Simulation summary

Crystal  Space group  Functional  Result
O6Pb2TcTi  Pnc2, no. 30  r2SCAN+U  volume of the unit cell (Z = 2) 251.2 Å³
GaInN2  P-4m2, no. 115  TPSS  volume of the unit cell 54.65 Å³; number of atoms in the cell 4
In2Cr2F7  Cmmm  r2SCAN+U+rVV10  volume of the unit cell 301.2 Å³; number of formula units Z 2; volume per atom 13.69 Å³
Cu2ScSi2  Fmmm, no. 69  DFT (PBEsol)  volume of the unit cell 285.1 Å³; number of atoms in the cell 20; volume per atom 14.26 Å³
Al4As3Sb  I212121, no. 24  MACE-MPA-0+D3(BJ) (machine-learned potential)  volume of the unit cell 767.6 Å³; number of formula units Z 4
C2HfSiTi3  Cmcm, no. 63  HSE06 hybrid DFT  volume of the unit cell 370.7 Å³; number of formula units Z 4
PdSbSe  Pmn21  DFT (PBEsol)  volume of the unit cell (6 atoms) 130.9 Å³
C2Cl2FNS  P212121, no. 19  PET-MAD-S 1.6+D3(BJ) (machine-learned potential)  volume of the unit cell 557.5 Å³; number of formula units Z 4; volume per atom 19.91 Å³
sodium manganese trifluoride (NaMnF3)  Pnma, no. 62  PBE+D3  volume of the unit cell 257.0 Å³; number of formula units Z 4
CGe2Si4Sn  Cm, no. 8  r2SCAN meta-GGA  volume of the unit cell 307.1 Å³; number of formula units Z 2
BeMg3S4  I-42m  HSE06 hybrid DFT  volume of the unit cell 325.0 Å³; number of atoms in the cell 16
Al2AsBi  R3m  MACE-MPA-0 (machine-learned potential)  volume of the unit cell (hexagonal axes) 334.1 Å³; number of formula units Z 3
NiV  Pmma, no. 51  r2SCAN+rVV10  volume of the unit cell (12 atoms) 137.9 Å³
scandium tantalate (ScTaO4)  P-4m2, no. 115  SevenNet-l3i5 (machine-learned potential)  volume of the unit cell (6 atoms) 64.65 Å³
PRu2SiSr  I4mm, no. 107  DFT (PBEsol)  volume of the unit cell 173.4 Å³; number of atoms in the cell 10; volume per atom 17.34 Å³
Cu2GeHgOTe3  Cm, no. 8  MACE-MPA-0 (machine-learned potential)  volume of the unit cell (Z = 2) 403.0 Å³
MoV6W3  Amm2, no. 38  r2SCAN meta-GGA  volume of the unit cell 283.5 Å³; number of formula units Z 2; volume per atom 14.18 Å³
MgNi5Sc  R3m, no. 160  r2SCAN meta-GGA  volume of the unit cell (hexagonal axes, 126 atoms) 1606 Å³
potassium hexachloromolybdate(IV) (K2MoCl6)  I4/mmm, no. 139  r2SCAN+U+rVV10  volume of the unit cell (18 atoms) 467.3 Å³; volume per atom 25.96 Å³
Ba6Cd2In  Fmmm, no. 69  r2SCAN meta-GGA  volume of the unit cell 1716 Å³; number of atoms in the cell 36
CGeSi6  Cm  HSE06 hybrid DFT  volume of the unit cell 279.6 Å³; number of formula units Z 2; volume per atom 17.48 Å³
α-germanium selenide  Pnma, no. 62  rev-vdW-DF2  volume of the unit cell 188.2 Å³; number of formula units Z 4
AlGaSe2Te  R3m  rev-vdW-DF2  volume of the unit cell (hexagonal axes) 380.1 Å³; number of atoms in the cell 15
Fe6O12W  R-3, no. 148  r2SCAN meta-GGA  volume of the unit cell (hexagonal axes) 581.4 Å³; number of atoms in the cell 57
CrNbF6  I4/mmm  r2SCAN+U  volume of the unit cell (Z = 2) 275.2 Å³; volume per atom 17.20 Å³
Al3Rh2Ru  P4/mmm, no. 123  DFT (PBEsol)  volume of the unit cell (6 atoms) 78.77 Å³
lithium indium diselenide (LiInSe2)  R-3m, no. 166  r2SCAN meta-GGA  volume of the unit cell (hexagonal axes) 260.2 Å³; number of formula units Z 3
Al8Co2IrNi4Ru  Fmm2, no. 42  DFT (PBEsol)  volume of the unit cell (Z = 4) 773.4 Å³
Al2N4SnZn  Pm, no. 6  DFT-LDA  volume of the unit cell 92.53 Å³; number of atoms in the cell 8
PPtSc  P-6m2, no. 187  r2SCAN+SOC  volume of the unit cell (Z = 1) 50.75 Å³; volume per atom 16.92 Å³
FePt9V2  P4/mmm, no. 123  r2SCAN meta-GGA  volume of the unit cell 177.0 Å³; number of atoms in the cell 12
TaBS4  I41/amd  rev-vdW-DF2  volume of the unit cell (Z = 4) 415.7 Å³